Simulation summary

[r2SCAN-L] PbCd4Se5 in I-4: conventional cell volume = 623.2 Å³, number of atoms in the cell = 20
[PW91] Hf2TiCN2 in Imm2: unit cell volume (12 atoms) = 137.2 Å³
[r2SCAN+rVV10] Al2GeSb2 in Pmn21, #31: unit cell volume (Z = 16) = 2231 Å³
[vdW-DF2] PdBaGe3 in Fmm2, #42: unit cell volume = 502.7 Å³, number of atoms in the cell = 20
[r2SCANh] Ti4SrBa3O12 in I4mm, #107: unit cell volume = 504.4 Å³, number of formula units Z = 2
[PBEsol] CuMgGe in P4/nmm, #129: cell volume V (Z = 2) = 97.08 Å³
[r2SCAN] LiNa2BiBr6 in R3: cell volume (hexagonal axes) = 939.1 Å³, number of atoms in the cell = 30
[r2SCAN] Sn2CaSrN4 in P4mm, #99: unit cell volume = 129.3 Å³, number of formula units Z = 1
[r2SCAN] Al3CuY8 in P63mc, #186: cell volume V (24 atoms) = 632.4 Å³, volume per atom = 26.35 Å³
[r2SCAN] W2BiCuO8 in P1, #1: cell volume V = 159.8 Å³, number of atoms in the cell = 12
[r2SCAN+rVV10] BiAg2YSe4 in Cmm2, #35: volume of the conventional unit cell = 400.3 Å³, number of formula units Z = 2, volume per atom = 25.02 Å³
[r2SCAN] Au4PdSr in P-6m2, #187: unit-cell volume (Z = 1) = 124.1 Å³, volume per atom = 20.68 Å³
[PBEsol] NbAlBa2O6 in P4/mmm, #123: unit cell volume (Z = 1) = 127.7 Å³
[HSE06+D3(BJ)] LaBr2I in R-3m, #166: unit-cell volume (hexagonal axes) = 766.7 Å³, number of formula units Z = 6
[PBEsol] Mg3AlSi8 in R-3m: cell volume (hexagonal axes) = 668.4 Å³, number of atoms in the cell = 36
[PET-OMat-S (machine-learned potential)] PbSrTeO6 in P312, #149: cell volume = 142.7 Å³, number of formula units Z = 1
[r2SCAN+rVV10] InBaRbBr6 in P-31c, #163: conventional cell volume (Z = 2) = 699.3 Å³, volume per atom = 38.85 Å³
[r2SCAN+U] CuGeO3 in C2/m, #12: conventional cell volume = 760.8 Å³, number of formula units Z = 12
[r2SCAN] Be3P4O13 in P41212, #92: cell volume V = 990.4 Å³, number of formula units Z = 4
[HSE06] Al5Ni2Ta in I4/mmm, #139: unit cell volume (16 atoms) = 220.4 Å³
[r2SCAN] Pt8La in I4/mmm, #139: unit cell volume = 302.9 Å³, number of atoms in the cell = 18
[PBEsol] In2PSb in P3m1, #156: unit-cell volume = 119.3 Å³, number of atoms in the cell = 4, volume per atom = 29.83 Å³
[MACE-MPA-0 (machine-learned potential)] Zn2HfSnO6 in P21/c: conventional cell volume (20 atoms) = 230.0 Å³
[PBEsol] W3MoN4 in Pmm2: volume of the unit cell (8 atoms) = 80.21 Å³